Calculated properties

compound  space group  case  theory  remark  result  observed
SrCa$_{2}$Zr$_{3}$N$_{6}$  C2/m, #12  -  HSE03  doubtful  average electron effective mass 0.30 mₑ  -
Hg$_{3}$SeTe$_{2}$  I$\bar{4}$m2, #119  -  BEEF-vdW  without LO-TO splitting  ω$_{max}$(Γ) 132 cm-1  -
rock-salt indium arsenide(100) surface  -  -  r2SCAN meta-GGA  -  work function 4.70 eV  InAs (F-43m): work function 4.55 eV (300 K, photoelectric emission)
ordered PtSi$_{0.5}$Ge$_{1.5}$  P3m1, #156  -  r2SCAN+rVV10  -  volume per atom 21.2 A^3/atom  -
FrScS2  R-3m  -  r2SCAN with spin–orbit coupling  -  hole-band spin splitting 0.00 meV; linear-in-k valence-band spin-splitting parameter 0.00 eV Å; conduction-band spin splitting 0.00 meV; k-linear conduction-band spin-splitting coefficient 0.00 eV Å  -
PbLa$_{2}$S$_{4}$(100) surface  I$\bar{4}$2d, #122  another termination  r2SCAN+rVV10  may be polar  E$_{surf}$ 0.92 J/m^2  -
CuIn$_{3}$P$_{2}$S$_{2}$  P$\bar{4}$m2, #115  -  r2SCAN shifted to the HSE06 gap  -  n$_{∞}$ 2.88; optical permittivity ε$_{opt}$ 8.29; optical constant n at 589 nm 3.11; Δn (long-wavelength limit) 0.080; 589 nm birefringence 0.014; lowest photon energy with direct absorption coefficient α$_{dir}$ ≥ 1 μm⁻¹ 1.06 eV  -
amorphous Si–C–N (64 at.% Si, 10 at.% C and 26 at.% N, ρ = 2.445 g/cm³)  -  -  r2SCAN+rVV10  a learned potential made the glass  elastic modulus 155.514 GPa; average bond length 2.027 angstrom; formation energy E$_{f}$ -0.256 eV/atom; hydrostatic pressure -4.926 GPa  -
Nb$_{2}$FePdSn$_{2}$  I$\bar{4}$2d, #122  holes in the valence band  HSE06 with spin–orbit coupling  -  maximum S²σ/τ at 300 K 16 ×10¹⁰ W/(m K² s); maximum S²σ/τ at 600 K 38 ×10¹⁰ W/(m K² s); maximum S²σ/τ at 900 K 60 ×10¹⁰ W/(m K² s)  -
Li$_{2}$AlO(BO$_{3}$)  P2$_{1}$/c, #14  (001) surface, terminated by O over B, from the bulk band edges  HSE06 hybrid DFT  -  E$_{vac}$ − E$_{CBM}$ 0.72 eV  -
Sr$_{6}$CaSn(BO$_{3}$)$_{6}$  R$\bar{3}$, #148  absolute temperature 300 K  r2SCAN meta-GGA  -  intragranular κ$_{lat}$ along the a axis (grain size 100 nm) 1.3 W/mK; κ$_{L}$ ∥ b (within one 100 nm grain) 1.3 W/mK; κ$_{L}$ ∥ c (within one 100 nm grain) 1.6 W/mK  -
ZnBi$_{2}$TiO$_{6}$  R3, #146  -  r2SCAN+D3(BJ)-ATM  -  E$_{form}$ -1.99 eV/atom  -
Cs$_{4}$Sn$_{2}$Te$_{7}$  C2/c, #15  -  r2SCAN+rVV10 shifted to the HSE06 gap  -  refractive index for 589 nm light polarised parallel to the b-axis 2.86; index of refraction along c at a wavelength of 589 nm 2.92; refractive index n at 589 nm for polarisation normal to (100) 3.38  -
Ca$_{2}$CuZn$_{6}$  P$\bar{3}$m1, #164  -  SevenNet-l3i5 (machine-learned potential)  -  lowest zone-center optical phonon frequency (negative if imaginary) 67.39 cm-1  -
spinel CdCr2O4  Fd-3m  -  r2SCAN+U  -  upper limit of the phonon spectrum 692 cm-1; ⟨ω$_{ph}$⟩ 386 cm-1; θ$_{D}$ (from mean phonon frequency) 740 K; largest gap in the vibrational density of states (VDOS) 18 cm-1; ZPVE 71.7 meV atom⁻¹; constant-volume specific heat (Cv, 298 K) 0.460 J g⁻¹ K⁻¹  -
Ru$_{2}$PtIn  I4/mmm, #139  -  DFT (PBEsol)  -  electron-phonon resistivity at 300 K 21.5 μΩ-cm  -
tetragonal dimanganese antimonide  P4/nmm, #129  -  r2SCAN meta-GGA  -  total spin magnetic moment with spin-orbit coupling 0.88 μB per formula unit  -
Fr$_{2}$AgF$_{8}$  I4/mmm, #139  -  HSE06 hybrid DFT  -  maximum absolute local magnetic moment on Ag (atomic-sphere integration) 0.38 Bohr magnetons; maximum absolute local magnetic moment on F (atomic-sphere integration) 0.23 Bohr magnetons  -
Sr$_{2}$Mg$_{3}$Zn$_{2}$  C2/m, #12  -  r2SCAN meta-GGA  -  temperature coefficient of resistivity at 300 K 0.35 % per K; volume resistivity at 77 K 4.6 μΩ-cm; lowest 8 nm nanowire resistivity among the three axes at 300 K 29 μΩ-cm; current-weighted electron mean free path at 300 K 6.8 nm; Drude relaxation time at 300 K 9.5 fs; electronic part of the thermal conductivity at 300 K derived from the electrical resistivity via the W–F law 30 W/mK  -
perovskite-type Mn4C  Pm-3m  -  r2SCAN meta-GGA  doubtful  bulk elastic modulus 107 GPa  -
Ca$_{3}$VN$_{3}$  Cmcm, #63  -  r2SCAN with spin–orbit coupling  The undoped crystal's own electrons and holes change the coefficient by 10 μV/K or more up to 10¹⁹ per cm³ at 900 K, and the second set's often at heavier doping and lower temperature too. Those values hang on the gap, and on giving electrons and holes the same relaxation time. r2SCAN usually makes a gap too narrow. HSE06 gives these bands a gap of 1.89 eV  S$_{undoped}$(600 K) with DOS scattering -578 μV K⁻¹; S$_{undoped}$(900 K) with DOS scattering -233 μV K⁻¹  -
half-Heusler TiRhSb  -  absolute temperature 300 K  r2SCAN meta-GGA  -  cutoff frequency for 50% of the phonon heat transport 70 cm-1; cutoff frequency for 90% of the phonon heat transport 134 cm-1  -
MgPtZn2  I4/mmm  -  DFT (PBEsol)  -  shear modulus of elasticity 53 GPa; Young's modulus E 138 GPa  -
VWMoMn  P4$_{2}$/mmc, #131  -  DFT (PBEsol)  -  volume per atom 13.6 A^3/atom  -